First-principles data

Compound	Symmetry	Method	Result
tetragonal LISe	I41/amd	PBEsol	volume of the unit cell (16 atoms) 343.9 Å³
FeGa	P4/mmm	r²SCAN	unit cell volume 25.76 Å³; number of atoms in the cell 2
cubic InSb3O6	Ia-3	r2SCAN+rVV10	volume of the unit cell 1334 Å³; number of atoms in the cell 80
orthorhombic La3Ni3Ge2	Cmcm	PBEsol	cell volume V (Z = 4) 680.8 Å³
hexagonal niobium diboride	-	PBEsol	cell volume V 27.30 Å³; number of atoms in the cell 3
monoclinic Rh2As2TeSe	P21	r2SCAN+D3(BJ)+SOC	unit cell volume (12 atoms) 222.9 Å³
monoclinic Bi2IrSe5	C2/m	r2SCAN+rVV10	unit-cell volume 816.6 Å³; number of formula units Z 4
orthorhombic HfSnO4	Pnc2	SevenNet-l3i5 (machine-learned potential)	volume of the conventional unit cell 148.8 Å³; number of formula units Z 2; volume per atom 12.40 Å³
orthorhombic trichromium dicarbide	-	AM05	volume of the unit cell 169.2 Å³; number of atoms in the cell 20
orthorhombic Ga2MnWO8	Cmmm	PBEsol	cell volume 244.6 Å³; number of formula units Z 2
KTlI2	R-3m	PBEsol	unit cell volume (hexagonal axes, Z = 3) 506.2 Å³; volume per atom 42.18 Å³
cubic YbIr	Pm-3m	r²SCAN	unit-cell volume 37.77 Å³; number of formula units Z 1
hexagonal rubidium auride	P63/mmc	r²SCAN	cell volume V 210.8 Å³; number of formula units Z 2
cubic Ca3ZnO4	Pm-3m	SevenNet-l3i5 (machine-learned potential)	unit cell volume 105.8 Å³; number of formula units Z 1
monoclinic Sn2SeTe3	Pm	r²SCAN	cell volume V 194.3 Å³; number of formula units Z 1
monoclinic Pt4AsS7	P2/m	r²SCAN	conventional cell volume 479.3 Å³; number of atoms in the cell 24; volume per atom 19.97 Å³
orthorhombic W2B2O9	Cmm2	r²SCAN	conventional cell volume 427.7 Å³; number of atoms in the cell 26
orthorhombic Li2CdSiS2Se2	Fmm2	r²SCAN	volume of the unit cell 707.9 Å³; number of formula units Z 4
Hf	Fm-3m	AM05	unit cell volume (4 atoms) 86.07 Å³
monoclinic Ge4SeTe3	Cm	r²SCAN	unit cell volume 429.9 Å³; number of formula units Z 2
orthorhombic ZnHg3S3Te	Pmn21	PBEsol	volume of the conventional unit cell 411.0 Å³; number of formula units Z 2
CsRbGeCl3Br	Amm2	GAM	unit-cell volume 1009 Å³; number of formula units Z 4; volume per atom 36.02 Å³
trigonal PtSeTe	P-3m1	HSE06+D3(BJ)	cell volume (Z = 2) 125.2 Å³
monoclinic Li4YTaO6	C2	r²SCAN	cell volume V 253.9 Å³; number of formula units Z 2
rhombohedral Y8Sb3Te4S	R-3m	r2SCAN+rVV10	volume of the conventional unit cell (hexagonal axes, 48 atoms) 1356 Å³; volume per atom 28.26 Å³
tetragonal Li3BeF5	P4/nmm	r²SCAN	cell volume V 164.7 Å³; number of atoms in the cell 18
monoclinic PbBe2ZnSe4	Pm	PET-MAD-S 1.6 (machine-learned potential)	unit cell volume 181.1 Å³; number of atoms in the cell 8
tetragonal BaSrNb2O6	P4/mmm	PBE	volume of the unit cell 136.9 Å³; number of formula units Z 1
trigonal W5TaN6	P3m1	HSE06	cell volume (Z = 1) 141.1 Å³
SrBiNbO5	P4/mmm	r²SCAN	unit cell volume 257.0 Å³; number of atoms in the cell 16
triclinic Zr2Ti3N6	P-1	r²SCAN	volume of the conventional unit cell (Z = 2) 245.7 Å³; volume per atom 11.17 Å³
trigonal Sc3SbO6	P-3	r2SCAN+D4	cell volume V 277.6 Å³; number of formula units Z 2